Computed values

r²SCAN gives the (21-30) surface of C14 Laves phase ScTc2 (P63/mmc) a surface energy of 2.39 J m-2.

r²SCAN predicts that PtBe4Al(10-11) (P-6m2) has a surface energy of 1.83 J m-2.

r2SCAN+SOC predicts that the (100) surface of TaNb2Mo5 (I4/mmm) (6.7 Å film) has a surface energy of 2.99 J m-2.

r2SCAN+rVV10 gives InRe4C14O14I3(1-10) (P-1) (remark: perhaps lowered by a distortion) a surface energy of 0.06 J m-2.

r2SCAN+rVV10 predicts that chalcopyrite magnesium silicon arsenide(110) has a surface energy of 0.85 J m-2.

PBEsol gives MnIr5(010) (Cmmm) (thickness t = 5.7 Å) a surface energy of 3.12 J m-2.

r²SCAN gives BaCaAgIO6(010) (Pc) a surface energy of 0.65 J m-2.

Experimentally, Ag (Fm-3m) has a mean surface energy of 1.12 J/m² (at the melting point). r²SCAN gives hcp elemental silver(20-21) (P63/mmc) a surface energy of 0.98 J m-2.

r²SCAN gives LaMo6Se4S4(011) (P1) a surface energy of 0.59 J m-2.

r²SCAN predicts that Lu4SiSe3(001) (I4/mmm) has a surface energy of 0.73 J m-2.

r²SCAN predicts that TaNb11Si11B(221) (Cm) has a surface energy of 1.52 J m-2.

r²SCAN predicts that BaRu2P2(103) (I4/mmm) (top layer Ru, then BaP2) has a surface energy of 1.29 J m-2.

r2SCAN+rVV10 predicts that CaIn2As2(0001) (R-3m) (top layer In, then As) has a surface energy of 1.01 J m-2.

r²SCAN predicts that V3C(10-11) (P6322) has a surface energy of 2.80 J m-2.

r²SCAN gives the (100) surface of MnO2 (Pbcn) a surface energy of 1.46 J m-2.

r²SCAN gives the (31-1) surface of ZrSi2O6 (C2/c) a surface energy of 1.28 J m-2.

r2SCAN+rVV10 gives the (10-14) surface of In3Al2BiSb4 (R3m) a surface energy of 0.71 J m-2.

r²SCAN gives SbP2O6(110) (Cmcm) (top layer O, then P) a surface energy of 0.31 J m-2.

r²SCAN gives the (211) surface of PaAu3 (Fm-3m) a surface energy of 1.19 J m-2.

r2SCAN+SOC predicts that ordered Rb0.8K0.2I(110) (I4/mmm) (thickness t = 14.5 Å) (remark: doubtful: it includes the strain energy of another functional's geometry) has a surface energy of 0.10 J m-2.

r2SCAN+rVV10 predicts that ordered Hg0.4Cd0.6Se0.2S0.8(1110) (I-4m2) (top layer Hg2Cd3SeS4, then Hg2Cd3SeS4) has a surface energy of 0.47 J m-2.

r²SCAN gives TlBa6Sr6(O2)13(1-12) (P-1) (remark: may be polar) a surface energy of 0.52 J m-2.

r²SCAN predicts that the (110) surface of Lu2Si2O7 (C2/m) has a surface energy of 1.16 J m-2.

r2SCAN+U predicts that the (10-11) surface of MnSb2O6 (P321) (remark: may be polar) has a surface energy of 1.28 J m-2.